Simulation summary

| formula | symmetry | theory | largest component of the Pockels tensor [pm/V] | largest product of the cubed refractive index and the Pockels coefficient [pm/V] | maximum electro-optic figure of merit n³r/ε (ε along the field) [pm/V] |
|---|---|---|---|---|---|
| wurtzite CdS | P6_3mc | r2SCAN and r2SCAN+rVV10 | 3.05 | 38.8 | 4.27 |
| CdZn2Te3 | Cc | r2SCAN and r2SCAN+rVV10 | 4.90 | 106 | 10.1 |
| orthorhombic La2WO6 | P2_12_12_1 | r2SCAN | 0.23 | 2.09 | 0.09 |
| YScO2S | P4mm | r2SCAN | 5.33 | 51.0 | 5.28 |
| hexagonal Li2O2 | P-62m | r2SCAN | 0.50 | 1.83 | 0.27 |
| tetragonal Ba2ZrTiN4 | P4mm | r2SCAN | 3.35 | 63.1 | 2.42 |
| orthorhombic Ca2InGaS5 | Cmc2_1 | r2SCAN | 2.12 | 28.2 | 1.56 |
| rhombohedral BiZnO3 | R3 | r2SCAN | 7.92 | 129 | 4.45 |